DFT results

Mg2HfO4 (C2/m), at 300 K / r²SCAN / median phonon mean free path for heat conduction 110 nm / median velocity of the phonons responsible for heat conduction 3.5 km s⁻¹ / median phonon lifetime (heat-carrying modes) 29 ps